{"formula": "HfTi3", "sg": "Pmmn", "xc": "r2SCAN meta-GGA", "interband contribution to ε_2 at 0.5 eV": 32, "interband contribution to ε_2 at 0.75 eV": 49, "interband contribution to ε_2 at 1 eV": 40, "interband contribution to ε_2 at 1.25 eV": 37, "interband contribution to ε_2 at 1.5 eV": 32, "interband contribution to ε_2 at 2 eV": 30}
{"formula": "Sc5Ir4Al", "sg": "P4/mmm", "xc": "r2SCAN meta-GGA", "interband contribution to ε_2 at 0.5 eV": 55, "interband contribution to ε_2 at 0.75 eV": 49, "interband contribution to ε_2 at 1 eV": 49, "interband contribution to ε_2 at 1.25 eV": 35, "interband contribution to ε_2 at 1.5 eV": 31, "interband contribution to ε_2 at 2 eV": 16}